r²SCAN+rVV10 gives C$_{22}$H$_{24}$O$_{4}$S$_{2}$ (space group No. 2) an electrons per atom (filled shells, C 2p) of 2.8, a band centre from the valence band top (filled shells, C 2p) of -5.45 eV, an electrons per atom (filled shells, H 1s) of 0.7, a band centre from the valence band top (filled shells, H 1s) of -5.92 eV, an electrons per atom (filled shells, O 2p) of 4.4 and a band centre from the valence band top (filled shells, O 2p) of -4.47 eV.